Computed values

## Li6GeBr8 [Fm-3m, No. 225]
r²SCAN results
energy of formation: -1.49 eV per atom

## ThN(111) (Fm-3m) on Ga2AsP(100) (P-4m2) [zincblende (110)], fit 4
r²SCAN+rVV10 results
shortest distance across: 2.74 Å
interface dipole: -0.846 eV

## W9Re [R-3m, No. 166]
r²SCAN results
net moment: 0.00 μB per atom

## Sr2P6O17 [P2_1, No. 4], native Sr interstitial
r²SCAN with HSE06 band edges results
remark: further charges may be stable
transition level above valence band (+2/0): 3.96 eV
transition level below conduction band (+2/0): 3.52 eV

## chalcopyrite CuAlS2
rev-vdW-DF2 results
isotropic shear modulus: 34.6 GPa
isotropic Young's modulus: 91.3 GPa
isotropic Poisson's ratio: 0.318
elastic constant C11: 111 GPa
elastic constant C12: 67.3 GPa
elastic constant C13: 70.6 GPa

## SrSe2 [C2/c]
PET-OMAD-S (machine-learned potential) results
volume: 27.9 Å³ per atom

## MoPd4 [R-3m, No. 166], biaxially strained by -1.5% in the (0001) plane
SevenNet-0 (machine-learned potential) results
remark: without LO-TO splitting
top optical phonon: 226 cm⁻¹

## SrCaGa [Pnma, No. 62]
r²SCAN results
quadrupole coupling size (Ca): 0.795 MHz
highest NQR line (Ca): 0.165 MHz
field gradient Vzz (Ga): 1.93 ×10²¹ V/m²
field gradient's asymmetry (Ga): 0.53
quadrupole coupling size (Ga): 7.97 MHz
highest NQR line (Ga): 4.17 MHz